r²SCAN gives cementite-type Cr3C(010) (terminated by Cr over CrC) a directionally averaged tensile surface stress of -0.1 N/m.